DFT results

We ran r2SCAN+U on Fe$_{12}$LaKO$_{20}$ [F23, no. 196] and found that its unit cell volume (136 atoms) is 1998 Å³ and its volume per atom is 14.69 Å³.
We ran GGA-PBE on YSc6AlN8 [Pmm2] and found that its unit cell volume (Z = 1) is 185.8 Å³ and its volume per atom is 11.61 Å³.
When Cu$_{4}$Te$_{3}$S [Pmn2$_{1}$, no. 31] is calculated with r2SCAN+rVV10, the unit cell volume is 356.6 Å³, the number of formula units Z is 2 and the volume per atom is 22.29 Å³.
When Ga$_{2}$Ag$_{3}$Ni$_{3}$ [Pmmm, no. 47] is calculated with r²SCAN, the volume of the conventional unit cell (8 atoms) is 110.4 Å³.
When Sr$_{3}$BVO$_{7}$ [P6$_{3}$mc, no. 186] is calculated with PBE+U, the unit cell volume (Z = 2) is 369.4 Å³.
When Cd$_{2}$SrBa$_{3}$S$_{6}$ [Cm, no. 8] is calculated with r2SCAN+D4+SOC, the volume of the unit cell is 663.8 Å³ and the number of atoms in the cell is 24.
We ran r²SCAN on Sc2IrCuAl4 [Amm2] and found that its volume of the unit cell is 267.2 Å³ and its number of atoms in the cell is 16.
When In$_{2}$BaO$_{4}$ [P6$_{3}$22, no. 182] is calculated with PBEsol+D3(BJ), the cell volume V is 261.9 Å³ and the number of atoms in the cell is 14.
We ran GGA-PBEsol on Al$_{2}$YSi$_{2}$ [P$\bar{3}$m1, no. 164] and found that its conventional cell volume (Z = 1) is 98.15 Å³.
When Sc$_{2}$GeTe [R$\bar{3}$m, no. 166] is calculated with r²SCAN, the conventional cell volume (hexagonal axes, 12 atoms) is 280.8 Å³ and the volume per atom is 23.40 Å³.
When Ga$_{5}$P$_{2}$As$_{3}$ [Imm2, no. 44] is calculated with GGA-PBEsol, the cell volume is 431.7 Å³ and the number of atoms in the cell is 20.
When TaRuGe [P4/nmm] is calculated with r²SCAN, the cell volume V is 95.43 Å³ and the number of atoms in the cell is 6.
When Al$_{3}$Ti$_{2}$Hf$_{3}$ [P6$_{3}$/mcm, no. 193] is calculated with r²SCAN, the unit-cell volume is 298.9 Å³ and the number of formula units Z is 2.
We ran GGA-PBE on PtK$_{2}$P$_{2}$ [Cmcm, no. 63] and found that its unit cell volume (20 atoms) is 510.0 Å³ and its volume per atom is 25.50 Å³.
We ran rVV10 on BiSbAs$_{2}$O$_{8}$ [Pm, no. 6] and found that its conventional cell volume is 181.0 Å³ and its number of formula units Z is 1.
When CI4 [I-42m] is calculated with LDA, the cell volume V is 326.7 Å³, the number of formula units Z is 2 and the volume per atom is 32.67 Å³.
We ran SCAN on rock-salt lithium fluoride and found that its volume of the conventional unit cell is 64.56 Å³ and its number of atoms in the cell is 8.
We ran PET-MAD-S 1.6 (machine-learned potential) on Ge$_{2}$Bi$_{2}$Te$_{5}$ [Cm, no. 8] and found that its volume of the unit cell is 600.8 Å³ and its number of atoms in the cell is 18.
When GaAl [Cmcm, no. 63] is calculated with SG4, the unit cell volume is 143.0 Å³ and the number of formula units Z is 4.
We ran r²SCAN on Bi$_{2}$Zn$_{3}$Sr$_{3}$Na$_{3}$As [Imm2, no. 44] and found that its unit cell volume is 672.9 Å³ and its number of atoms in the cell is 24.
When HfZnMgO$_{4}$ [Cm, no. 8] is calculated with vdW-DF3-opt2, the unit cell volume (14 atoms) is 181.7 Å³.
We ran r2SCAN+D4 on h-holmium manganite and found that its unit-cell volume (30 atoms) is 363.0 Å³.
We ran r²SCAN on In$_{2}$Ti$_{3}$Hf$_{3}$ [Pmmm, no. 47] and found that its unit cell volume is 159.8 Å³ and its number of formula units Z is 1.
When AlGaPSb [Pmm2, no. 25] is calculated with GGA-PBEsol, the unit-cell volume (4 atoms) is 97.35 Å³ and the volume per atom is 24.34 Å³.